First-principles data

| compound | symmetry | theory | remark | result |
|---|---|---|---|---|
| Zr₃SiGe₂ | C2/c, No. 15 | PBEsol | - | unit-cell volume 430.7 Å³; number of atoms in the cell 24 |
| Cu2ZnSiSe2Te2 | Fmm2 | PET-OMAD-S (machine-learned potential) | - | volume of the conventional unit cell (32 atoms) 748.0 Å³ |
| In₂Al₂P₃Bi | Pm, No. 6 | PBEsol | - | volume of the conventional unit cell 203.0 Å³; number of formula units Z 1 |
| ordered CaCl₁.₅Br₀.₅ | P6̄m2, No. 187 | PET-OMAD-S (machine-learned potential) | - | unit cell volume 205.3 Å³; number of atoms in the cell 6 |
| Ta₄Re | I4/m, No. 87 | r2SCAN | - | unit cell volume 173.0 Å³; number of formula units Z 2 |
| fluorite-type NiSi₂ | - | r2SCAN | - | cell volume (Z = 4) 156.1 Å³ |
| ScGeSbTe4 | F222 | PET-OMat-S (machine-learned potential) | - | volume of the conventional unit cell 862.1 Å³; number of formula units Z 4 |
| NiMn2PN4 | Cm | r2SCAN | - | cell volume (16 atoms) 167.0 Å³ |
| NbBrCl | P3m1, No. 156 | LDA | doubtful: the cells may be in different spin or electronic states, so their differences needn't come from the stated change | unit cell volume 59.03 Å³; number of formula units Z 1 |
| Cd4HgTe5 | R3m | Stillinger-Weber (force field) | - | unit cell volume (hexagonal axes) 1018 Å³; number of atoms in the cell 30; volume per atom 33.93 Å³ |
| CaPdSn | Pnma, No. 62 | r2SCAN | - | cell volume 271.8 Å³; number of formula units Z 4 |
| Cd₃Al₂GaAs₃Se₃ | Cm, No. 8 | HSE12 | - | unit-cell volume 607.6 Å³; number of atoms in the cell 24 |
| PtZn₃ | Pmmn, No. 59 | r2SCAN | - | volume of the conventional unit cell 112.2 Å³; number of formula units Z 2; volume per atom 14.03 Å³ |
| CuInHfS4 | Imma | r2SCAN+rVV10 | - | cell volume V (Z = 4) 569.2 Å³ |
| MgTi₂O₄ | R3m, No. 160 | r2SCAN | - | unit cell volume (hexagonal axes, Z = 6) 457.4 Å³ |
| LuAlO₃ | P6₃/mmc, No. 194 | PBEsol | - | volume of the conventional unit cell (10 atoms) 113.0 Å³ |
| Mg₃InAlS₆ | R3m, No. 160 | LDA | - | unit cell volume (hexagonal axes) 706.2 Å³; number of formula units Z 3 |
| Cs₆OBr₄ | R3̄c, No. 167 | MACE-MPA-0+D3(BJ) (machine-learned potential) | - | cell volume V (hexagonal axes) 2833 Å³; number of formula units Z 6 |
| BaAg8Al4 | I4/mmm | r2SCAN | - | unit cell volume 488.8 Å³; number of formula units Z 2 |
| CaSnN₂ | I4̄2d, No. 122 | r2SCAN | - | unit cell volume 252.5 Å³; number of atoms in the cell 16; volume per atom 15.78 Å³ |
| ReW3S4Te4 | Pm | rev-vdW-DF2 | - | volume of the unit cell 261.1 Å³; number of formula units Z 1 |
| CaPd₆Bi | Amm2, No. 38 | r2SCAN | - | conventional cell volume (Z = 6) 820.3 Å³ |
| stannite Ag₂ZnSiS₄ | - | MACE-MPA-0 (machine-learned potential) | - | volume of the unit cell 343.5 Å³; number of formula units Z 2 |
| Ag₂P | Fm3̄m, No. 225 | r2SCAN-L | - | unit cell volume (Z = 4) 227.0 Å³; volume per atom 18.91 Å³ |
| Ag4Al5 | I4/mmm | PET-OMat-S (machine-learned potential) | - | conventional cell volume (18 atoms) 304.0 Å³ |
| ordered Ni₄PdAl₀.₅Ga₂.₅ | I4/mmm, No. 139 | PET-OMat-S (machine-learned potential) | - | cell volume 398.5 Å³; number of atoms in the cell 32 |
| C₁₅H₁₁CuN₁₁ | P1̄, No. 2 | r2SCAN+rVV10 | - | volume of the conventional unit cell (Z = 2) 782.0 Å³ |
| Ta63MoN64 | I4/mmm | r2SCAN | - | volume of the conventional unit cell 2752 Å³; number of atoms in the cell 256 |
| CsCl-type ThBi | - | r2SCAN+rVV10 | - | conventional cell volume (2 atoms) 60.82 Å³ |
| MoFe₅ | P6̄2m, No. 189 | PBEsol | - | unit cell volume 64.72 Å³; number of formula units Z 1 |
| Ta₃Nb₃C₄N₂ | Pm, No. 6 | PBE | - | unit cell volume 144.3 Å³; number of formula units Z 1 |
| Ce₂AlVO₆ | P2₁/c, No. 14 | r2SCAN+U | - | cell volume (Z = 2) 228.4 Å³; volume per atom 11.42 Å³ |